First-principles data

At the r²SCAN+rVV10 level, chalcopyrite AgAlSe2 (space group I-42d) shows a cohesive energy of 3.79 eV per atom.
At the DFT (PBEsol) level, Pt substituting for Ni in Rh7Ni2 (space group P-31m) (1 in 6) shows a mean density of states in a window of roughly ±0.4 eV centred on E$_{F}$ of 1.562 states/eV per atom, a spin polarisation of the electronic states near the Fermi level of -0.89 % and a maximum spin magnetic moment on a single atom of 0.386 μB.
At the DFT (PBEsol) level, Sc$_{2}$Cu$_{3}$In$_{2}$ (space group R$\bar{3}$m) shows a lowest ω$_{opt}$(Γ) (< 0 if imaginary) of 75.91 cm⁻¹.
According to SevenNet-l3i5 (machine-learned potential), CoAuCu$_{4}$Sn$_{6}$ (space group P$\bar{3}$m1) (pressure: 10 GPa) has an average volume per atom of 17.8 Å³/atom.
According to r2SCAN meta-GGA, Li$_{9}$NS$_{3}$ (space group Pm$\bar{3}$m) has an average longitudinal optical (LO) phonon energy of 52 meV.
According to PBEsol+DMFT, ordered Zr$_{0.5}$Ti$_{0.5}$Ge$_{2}$ (space group Amm2) has a maximum PM-phase persistent d-shell moment of 0.110 μB, a largest instantaneous d-electron local moment of 1.628 μB and a ratio of the quasiparticle effective mass to the band mass of 1.070.
At the r²SCAN+D4 level, HfNbBi$_{2}$ (space group P4mm) shows an E$_{form}$ of -0.17 eV per atom.
According to r²SCAN+rVV10, the hexagonal Tm(0001)/hexagonal AlN(10$\bar{1}$0) interface, lattice match 3 has a closest atomic contact across the interface of 2.40 angstrom and an interface dipole (ID) of 0.0530 eV.